First-principles data

Y6O5F8 (P2_1/c) by DFT (r2SCAN) => b-axis hole mass mh,b 0.77 m_0, effective hole mass parallel to a 17 m_0
CsOs(PO4)2 (P-3) by DFT (r2SCAN) => basal-plane hole effective mass 3.5 m_0
AgAuF6 (P312) by DFT (r2SCAN) => basal-plane hole effective mass 3.6 m_0, hole effective mass along the c axis 0.81 m_0
PbMnCr2O8 (C2/m) by r²SCAN+U => b-axis hole mass mh,b 9.4 m_0, hole effective mass at 7° from the c* axis 11 m_0, hole effective mass at 7° from the a axis 39 m_0
Tb2SnS5 (Pbam) by DFT (r2SCAN) => effective hole mass parallel to a 0.61 m_0, b-axis hole mass mh,b 1.6 m_0, hole effective mass along the c axis 1.7 m_0
HoAgS2 (P4_12_12) by DFT (r2SCAN) => basal-plane hole effective mass 0.89 m_0, hole effective mass along the c axis 6.0 m_0
C8H8BrNO (P-1) by r²SCAN+rVV10 => hole effective mass mh* at 20° from the (100) normal 12 m_0, m*h (15° off [011]) 30 m_0
BaCaIn2Cl6 (R3) by r²SCAN+rVV10 => basal-plane hole effective mass 2.9 m_0, hole effective mass along the c axis 2.0 m_0
Li4SrP2 (R-3m) by DFT (r2SCAN) => basal-plane hole effective mass 0.49 m_0, hole effective mass along the c axis 1.7 m_0
Li4RhNbO6 (C2) by DFT (r2SCAN) => m*h (2° off [101]) 3.8 m_0, mh* along [10−1] 4.0 m_0, b-axis hole mass mh,b 5.9 m_0
C16H14N4O3S (P-1) by r²SCAN+rVV10 => m*h (13° off [110]) 10 m_0, m*h (9° off [1−10]) 14 m_0
β-gallium(II) sulfide (P6_3/mmc) by r²SCAN+rVV10 => basal-plane hole effective mass 2.5 m_0, hole effective mass along the c axis 0.21 m_0
ZnBeSe2 (P-4m2) by DFT (r2SCAN) => basal-plane hole effective mass 0.51 m_0, hole effective mass along the c axis 0.65 m_0
K3SmTb2Te6 (C2/m) by r²SCAN+rVV10 => b-axis hole mass mh,b 0.38 m_0, effective hole mass parallel to a 0.38 m_0, effective mass of holes along c* 2.1 m_0
Na3TmSi2O7 (P6_3) by DFT (r2SCAN) => basal-plane hole effective mass 35 m_0, hole effective mass along the c axis 11 m_0
CrRe2O8 (C2/m) by r²SCAN+U+rVV10 => b-axis hole mass mh,b 5.0 m_0, effective hole mass parallel to a 5.2 m_0
RbKBr2 (R-3m) by r²SCAN+rVV10 => basal-plane hole effective mass 3.1 m_0, hole effective mass along the c axis 3.1 m_0
La7OsBr12 (R-3) by r²SCAN+rVV10 => basal-plane hole effective mass 5.4 m_0, hole effective mass along the c axis 0.67 m_0
LiCu2O2 (Pnma) by DFT (r2SCAN) => b-axis hole mass mh,b 1.8 m_0, effective hole mass parallel to a 1.9 m_0, hole effective mass along the c axis 16 m_0
Rb2TaBr5Cl (I4mm) by r²SCAN+rVV10 => basal-plane hole effective mass 13 m_0
Na2Pb3S4 (C2/m) by r²SCAN+rVV10 => b-axis hole mass mh,b 0.58 m_0, hole effective mass at 6° from the a axis 0.82 m_0, hole effective mass at 6° from the c* axis 3.1 m_0
RbKSiS3 (C2/m) by r²SCAN+rVV10 => m*h (17° off [101]) 3.8 m_0, b-axis hole mass mh,b 3.9 m_0, m*h (5° off [10−1]) 6.2 m_0
Ca2YMoO6 (P2_1/c) by r²SCAN+U => hole mass 15° off the c-axis 1.8 m_0, b-axis hole mass mh,b 2.0 m_0, hole effective mass mh* at 15° from the (100) normal 5.2 m_0
Bi2Cu2ZrO4S2 (I4/mmm) by DFT (r2SCAN) => basal-plane hole effective mass 0.87 m_0, hole effective mass along the c axis 1.7 m_0
C18H18Cu3N18Na2O6 (P-1) by r²SCAN+rVV10 => hole mass 4° off the c-axis 3.5 m_0, mh* (15° from b*) 7.6 m_0
Li5NCl2 (R-3m) by DFT (r2SCAN) => basal-plane hole effective mass 0.99 m_0
CuGaCOCl4 (P-1) by r²SCAN+rVV10 => m*h (23° off [1−11]) 13 m_0, m*h (16° off [10−1]) 16 m_0
LiLuP2S6 (C2/c) by r²SCAN+rVV10 => hole effective mass at 19° from the a axis 1.3 m_0, hole effective mass at 19° from the c* axis 3.6 m_0, b-axis hole mass mh,b 6.7 m_0
Y3Ti4O12 (Pnma) by r²SCAN+U => effective hole mass parallel to a 29 m_0, hole effective mass along the c axis 38 m_0
AgCu2TaS4 (I-42m) by DFT (r2SCAN) => basal-plane hole effective mass 0.68 m_0, hole effective mass along the c axis 1.5 m_0
Li2MnHf2Se6 (C2/m) by DFT (r2SCAN) => b-axis hole mass mh,b 1.5 m_0, hole effective mass mh* at 11° from the (100) normal 1.9 m_0, hole mass 11° off the c-axis 7.1 m_0
Tl3NpSb3S8 (R-3m) by r²SCAN+rVV10 => basal-plane hole effective mass 0.40 m_0, hole effective mass along the c axis 0.46 m_0